Calculated properties

## Cd4GeS6 (space group Cc)
r2SCAN shifted to the HSE06 gap results
calculated onset above band gap: 0.17 eV
onset of direct absorption at 10 per μm: 3.89 eV
direct absorption at 589 nm: 0.00 per μm
efficiency of an ideal solar cell 0.5 μm thick by direct absorption: 10.4 %

## Li3LaAs2 (space group No. 164)
r2SCAN results
lowest optical phonon at the zone centre (negative if imaginary): 106.6 cm⁻¹

## AcSiSe3 (011) (space group No. 14)
r2SCAN+rVV10 results
surface semilocal electron affinity: 2.46 eV
surface semilocal ionisation energy: 5.21 eV

## K3RbBeAs2 (space group No. 160)
r2SCAN+D3(BJ) results
formation energy: -0.5 eV/atom

## NaMn3O6 (010) (space group No. 12), 4.2 Å thin film
r2SCAN results
net magnetic moment: 1.0 μB/atom

## GaOF (space group No. 92), hole transport
HSE06 + SOC results
Seebeck coefficient at 300 K (doping 1e+18 per cm³): 666 μV/K
Seebeck coefficient at 300 K (doping 1e+19 per cm³): 468 μV/K
Seebeck coefficient at 300 K (doping 1e+20 per cm³): 275 μV/K
Seebeck coefficient at 300 K (doping 1e+21 per cm³): 109 μV/K

## Sc2RuNi (space group No. 225)
PBEsol results
density of states within about 0.2 eV of the Fermi level: 0.431 states/eV per atom
mean Fermi velocity: 4.358 10⁵ m/s
shear modulus (Hill average): 60.18 GPa
Young's modulus (Hill average): 157.9 GPa
elastic constant C11: 216.8 GPa
elastic constant C12: 101.6 GPa

## oP10-CrB4(001)/cubic PbS(110)
r2SCAN+rVV10 results
remark: this method failed a lab check: work of separation
work of separation: 1.49 J/m²

## Dy3Al4 (space group No. 71)
r2SCAN results
width of the hyperbolic range of photon energy: 0.00 eV
chroma C*: 3
lightness L*: 75.2
redness a*: 1
yellowness b*: 2
least plasma energy over polarisations: 2.68 eV

## CuHgSI (100) (space group No. 33), 10.6 Å thin film
HSE06 results
mean distance to the nearest neighbour: 2.380 Å
distance between the film's outermost nuclei: 8.913 Å
shortest distance between two atoms: 2.258 Å

## PuVO3 (space group No. 2)
r2SCAN+U results
sizes of spin moments (with spin-orbit coupling, Pu): 4.19 μB
sizes of spin moments (with spin-orbit coupling, V): 1.49 μB

## LiCu2BP2O8(OH)2 (space group No. 15)
r2SCAN results
hole mass (at 5° from [10−1]): 3.7 m_e
hole mass (at 27° from the normal to the ab plane): 7.0 m_e
hole mass (along b): 8.2 m_e